Calculated properties

Compound & Space group & Functional & Remark & Magnetic moment [μB per formula unit] \\
\hline
Fe5NiAl6 & Cmmm & r²SCAN & - & 2.91 \\
rhombohedral samarium indium telluride (SmInTe$_2$) & No. 166 & PBEsol & another spin order may be lower & 5.54 \\
tetragonal Hf-Rh-Ag compound Hf$_2$RhAg$_3$ & No. 99 & r²SCAN & - & 0.00 \\
monoclinic lanthanum yttrium titanium oxide (LaYTiO$_5$) & No. 11 & r²SCAN & - & 0.00 \\
monoclinic Re$_3$WON$_7$H$_4$ & No. 6 & r2SCAN+rVV10 & - & 0.00 \\
monoclinic Ti$_3$Te$_2$Se$_2$ & No. 12 & r²SCAN & - & 0.49 \\
orthorhombic Si$_2$H$_6$S & No. 34 & r2SCAN+rVV10 & - & 0.00 \\
Ni12Fe7O24 & C2/m & r2SCAN+U & the magnetic order is undecided & 13.47 \\